Computed values

According to r2SCAN+U, GdCrSeO6 (P-31c) has an enthalpy of formation of -2.14 eV atom⁻¹. According to r2SCAN+U, BaSrCu3AmO7 (Pmm2) has a volume of 13.2 Å³ per atom.